First-principles data

| Formula | Space group | System | Method | Remark | CBM effective mass [m0] |
|---|---|---|---|---|---|
| ordered AlAs0.2Sb0.8 | I-4m2 | - | PBEsol | - | 0.16 |
| GaBaON | Pca21 | - | r2SCAN | - | 1.60 |
| ordered MgAg2Sn0.5Ge0.5Se4 | C2 | - | LDA | doubtful: the gap is so narrow that the bands may be inverted | 0.05 |
| Sr2CaWO6 | C2/m | - | r2SCAN | - | 1.01 |
| Cs2Na2HgAs2 | R-3m | - | mBEEF | - | 0.33 |
| MnLi3AsO6 | C2 | - | r2SCAN+U | - | 9.40 |
| C16H13N3O | Pc | - | r2SCAN+rVV10 | - | 3.40 |
| anhydrous magnesium chloride | - | freestanding sheet | GLLB-SC | - | 0.42 |
| FeNa2GeS4 | I-4 | - | r2SCAN | - | 4.20 |
| LuSr2AsO6 | C2/m | - | PBEsol | - | 0.40 |
| Ga2AuCuS4 | I-4 | - | r2SCAN | - | 0.13 |
| ordered Sr2Zn0.5Cd0.5Ge2OS6 | P-4 | - | LDA | - | 0.25 |
| RbCu3S2 | C2/m | - | r2SCAN | - | 0.31 |
| corundum-type diindium trisulfide | - | sheared by +5.4% between the [11-20] and [1-100] axes | BEEF-vdW | - | 0.09 |
| Sn3Hg2S8 | C2/m | - | r2SCAN+rVV10 | - | 0.15 |
| rhombohedral dibismuth tritelluride | R-3m | freestanding sheet, layer count 2 | LDA | - | 0.08 |